DFT results

AgAl6 (space group R-3) / r2SCAN / volume: 16.2 Å³ per atom
Sr2PtH4 (space group I4/mmm), (001) biaxial strain, ε = -1% / r²SCAN+D3(BJ) / volume: 14.1 Å³ per atom